| Crystal | Space group | Case | Theory | Remark | Energy of formation [eV] |
|---|---|---|---|---|---|
| orthorhombic Ga2Al2P3As | Cmm2, orthorhombic | neutral aluminum-on-arsenic antisite defect (Al_As), 32-atom cell, μi = μi(pure element) | WC | doubtful: it includes the strain energy of another functional's geometry | 3.58 |
| orthorhombic V15W | Cmmm, orthorhombic | neutral vacancy on the vanadium sublattice (v_V) (site 4 of 7), 32-atom supercell, W-rich conditions | r²SCAN | - | 2.89 |
| cubic BiPtS | P213, cubic | neutral vacancy on the platinum sublattice (V_Pt), platinum-rich environment | r²SCAN | - | 0.29 |
| orthorhombic MgAlON | Pca21, orthorhombic | neutral vacancy on the oxygen sublattice (V_O), oxygen-rich environment | r²SCAN | - | 6.96 |